First-principles data

At the GGA-PBEsol level, Zn5Pb3Si4 (space group P-43m) shows a volume of the conventional unit cell (12 atoms) of 256.3 Å³. At the r²SCAN level, Mn₃ScC (space group #221) shows a unit cell volume (Z = 1) of 65.90 Å³.